GdPdZn (P-62m) was studied in r2SCAN, where its volume equals 20 Å³/atom.
Within HSE06, zirconium nitride fluoride (ZrNF) (R-3m) is found to have a calculated least direct gap of 3.20 eV.
Within r2SCAN, DyPaO4 (R-3m) (remark: 4f moments left out) is found to have a magnetic moment of 0.0 μB/atom.
Within PBEsol, NiAs-type SnCu ((0001)-plane biaxial strain: +2.4%) is found to have a resistivity from phonons at 300 K (in the basal plane) of 5.845 μΩ cm, a resistivity from phonons at 300 K (along c) of 8.050 μΩ cm, an electron-phonon coupling constant λ of 0.376 and an electrons' mean free path at 300 K of 14.52 nm.
Within PBE, Cs2PtBi2 (Cmmm) is found to have a magnetic moment of 0.0 μB/atom.
PdPt2S6 (P3m1) was studied in r2SCAN+rVV10, where its Debye mean of the sound speeds equals 2.08 km/s, its highest sound speed in any direction equals 5.20 km/s, its lowest sound speed in any direction equals 1.56 km/s, its acoustic impedance of a polycrystal equals 24.3 MRayl and its least lattice thermal conductivity at 300 K by Cahill's model equals 0.58 W/(m K).
Ca4Sb3 (I-43d) was studied in PBEsol, quasi-harmonic to first order, where its mean linear thermal expansion at 300 K by PBEsol equals 17.8 10⁻⁶/K, its mean linear thermal expansion from 300 to 1000 K by PBEsol equals 18.5 10⁻⁶/K, its mean Grüneisen parameter at 300 K by PBEsol equals 1.58 and its thermal pressure coefficient at 300 K by PBEsol equals 2.19 MPa/K.
InGa2AlO6 (R3) was studied in PBE0@PBE, where its calculated band gap equals 4.7 eV.
Within r2SCAN+SOC, HfVNbN3 (I4mm) (remark: doubtful: it includes the strain energy of another functional's geometry) is found to have a formation energy of -1.4 eV/atom.
Within PBEsol, half-Heusler hafnium nickel tin (F-43m) is found to have a Poisson's ratio (Hill average) of 0.248, a longitudinal speed of sound in a polycrystal of 4.840 km/s, a transverse speed of sound in a polycrystal of 2.800 km/s and an elastic Debye temperature of 351.1 K. As measured, it has a Poisson's ratio of 0.223 (half-Heusler, polycrystal, RUS).
KLi3Ta4O12 (Im-3) was studied in r2SCAN+rVV10, where its density equals 7.42 g/cm³ and its cohesive energy equals 6.62 eV/atom.
Li4SrAs2 (R-3m) was studied in HSE06, where its calculated least direct gap equals 2.12 eV.
ordered Hf0.5Ti0.5Si (Pmn21) was studied in PBEsol, where its volume equals 16 Å³/atom.
Within r2SCAN, Li3Tl5Ag2O10 (C2/m) is found to have a density of 9.06 g/cm³, a cohesive energy of 3.39 eV/atom and a states at Fermi level of 0.06 per eV per atom.
Co2ReO6 (P42nm) was studied in r2SCAN+U, where its magnetic moment equals 0.0 μB/atom.
CsCl-type AlRu was studied in r2SCAN, where its density of states within about 0.2 eV of the Fermi level equals 0.758 states/eV per atom, its mean Fermi velocity equals 5.803 10⁵ m/s, its Drude plasma energy (mean over directions) equals 7.947 eV and its resistivity times mean free path, ρλ (mean over directions) equals 5.659 10⁻¹⁶ Ω m².